First-principles data

Ti2IrAl3 (R-3m) by PBEsol (remark: without LO-TO splitting) → highest optical phonon frequency at Γ 552 1/cm
ZrCd3 (Pm-3m) by r2SCAN → electron occupation of the 4d subshell per zirconium atom 3.8, occupied Zr 4d band center relative to the Fermi level -1.25 eV, electron occupation of the 4d subshell per cadmium atom 10, occupied Cd 4d band center relative to the Fermi level -8.90 eV
KZnNpO5 (C2/c) by r2SCAN → average atomic basin volume of potassium from Bader analysis 19.3 Å3, average atomic basin volume of zinc from Bader analysis 11.6 Å3, average atomic basin volume of neptunium from Bader analysis 13.3 Å3, average atomic basin volume of oxygen from Bader analysis 16.3 Å3
NiSnSe (Pca21) by r2SCAN → electron occupation of the 3d subshell per nickel atom 8.8, occupied Ni 3d band center relative to the Fermi level -2.00 eV, electron occupation of the 5s subshell per tin atom 1.6, occupied Sn 5s band center relative to the Fermi level -7.05 eV, electron occupation of the 5p subshell per tin atom 2.4, occupied Sn 5p band center relative to the Fermi level -3.43 eV
La2RuIr3As4 (P-4m2) by r2SCAN → avg. Im ε_inter for λ from 800 to 2500 nm 23
LaMgCuP2 (P3m1) by r2SCAN → electron–LO-phonon coupling constant α_e 0.545, E_b (electron polaron) 19 meV, m*_pol (electron) 0.62 m0, hole Fröhlich coupling constant 0.496, binding energy E_pol of a hole polaron 17 meV, m_pol (holes) 0.58 m0
Co3Al (Pmmn) by r2SCAN → normalized volume derivative of the magnetic moment, (V/M)(dM/dV) 0.89, bulk modulus 183 GPa
K3UO4 (P2/c) by HSE06 → calculated VBM–CBM gap 3.71 eV
La2Cu2O2TeSe (P4mm), holes by HSE06+SOC → thermopower S with 1e+18 carriers/cm³ at 600 K 558 μV/K, thermopower S with 1e+19 carriers/cm³ at 600 K 362 μV/K, thermopower S with 1e+20 carriers/cm³ at 600 K 187 μV/K, thermopower S with 1e+21 carriers/cm³ at 600 K 78 μV/K
Rb4MgP2 (R-3m) by PBEsol → frequency of the lowest Γ-point optical mode (negative values denote imaginary frequencies) 38.04 1/cm
ZnGaAlTe4 (I-4), holes by r2SCAN+SOC → thermopower S with 1e+18 carriers/cm³ at 900 K 642 μV/K, thermopower S with 1e+19 carriers/cm³ at 900 K 445 μV/K, thermopower S with 1e+20 carriers/cm³ at 900 K 254 μV/K, thermopower S with 1e+21 carriers/cm³ at 900 K 103 μV/K
Sr4SnS5 (I4), conduction-band electrons by r2SCAN+SOC → maximum S²σ/τ at room temperature 26 ×10¹⁰ W/(m K² s), maximum S²σ/τ at 600 K 60 ×10¹⁰ W/(m K² s), maximum S²σ/τ at 900 K 91 ×10¹⁰ W/(m K² s)
La2MgGa3 (Fmmm) by r2SCAN → zz component of the Mg electric-field-gradient tensor in its principal axis system 2.89 ×10²¹ V/m², EFG asymmetry (Mg) 0.06, Mg quadrupolar coupling magnitude 13.9 MHz, maximum magnesium nuclear quadrupole resonance (NQR) frequency 4.17 MHz
Ba2Pd5B4 (C2/m) by r2SCAN → unscreened plasma energy of the conduction electrons 3.01 eV, minimum unscreened plasma energy over polarizations 1.37 eV, lowest plasmon energy 11.36 eV, total solar absorptance of an opaque surface 53 %, T_lum (film thickness 10 nm) 31 %, hyperbolic bandwidth 0.48 eV
amorphous SnGeSbTe (atomic ratio Sn:Ge:Sb:Te = 15:22:27:36) by r2SCAN+rVV10 (remark: a learned potential made the glass) → harmonic vibrational heat capacity per unit mass at 100 K 0.179 kJ/(kg K), harmonic vibrational heat capacity per unit mass at 150 K 0.200 kJ/(kg K), harmonic vibrational heat capacity per unit mass at 200 K 0.209 kJ/(kg K), harmonic vibrational heat capacity per unit mass at 250 K 0.213 kJ/(kg K), harmonic vibrational heat capacity per unit mass at room temperature 0.216 kJ/(kg K), harmonic vibrational heat capacity per unit mass at 400 K 0.218 kJ/(kg K)
EuMnCoGe2 (I-4m2) by r2SCAN → europium site moment 6.75 Bohr magnetons, manganese site moment 3.46 Bohr magnetons, cobalt site moment -1.45 Bohr magnetons, germanium site moment -0.07 Bohr magnetons
Ag2CdSiTeS3 (Cm) by r2SCAN+SOC (remark: The undoped crystal's own electrons and holes change the coefficient by 10 μV/K or more up to 10¹⁸ per cm³ at 900 K, and the second set's often at heavier doping and lower temperature too. Those values hang on the gap, and on giving electrons and holes the same relaxation time. r2SCAN usually makes a gap too narrow. HSE06 gives these bands a gap of 1.49 eV) → Seebeck coefficient α at 600 K without doping -494 μV/K, Seebeck coefficient α at 900 K without doping -334 μV/K
NiPt3 (R-3m) by r2SCAN (remark: metallic, and in good metals electrons carry most of the heat) → K/G 2.94, longitudinal speed of sound 4.38 km/s, transverse wave speed c_T 2.12 km/s, Debye sound velocity v_D 2.38 km/s, Debye temp. 291 K, glass limit of κ_lat 0.81 W/(m K)
MgTiPtZn (F-43m) by r2SCAN → d_NN(Mg–Zn) 2.70 angstrom, d_NN(Ti–Pt) 2.70 angstrom
C6H15Cl3N3P3 (P-1) by r2SCAN+rVV10 → m*_DOS (electrons) 3.4 m0, effective DOS N_c (T = 300 K) 1.6e+20 cm⁻³, energy separation to the next conduction band 0.00 eV, hole eff. mass 2.2 m0, effective hole mass for density of states calculations 4.0 m0, 300 K effective density of valence-band states N_V 2e+20 cm⁻³
half-Heusler TiPtSn by HSE03 → calculated lowest direct bandgap 2.023 eV
HfPd2Te6 (R-3) by WC → DOS near E_F (about ±0.4 eV) 0.550 states/eV per atom
CuSeO4 (P21/m), temperature: 300 K by r2SCAN → lattice heat conductivity 3.4 W/(m K), lattice thermal conductivity without isotope scattering 3.4 W/(m K), phonon thermal conductivity for a grain size of 100 nm 2.8 W/(m K), lattice thermal diffusivity α_L 1.4 mm²/s, ρc_v 2.51 MJ/(m³ K), anharmonic phonon linewidth as a percentage of phonon frequency (weighted by heat capacity) 2.7
6H-PuAl3 by r2SCAN → magnetization M 0.00 Bohr magnetons per atom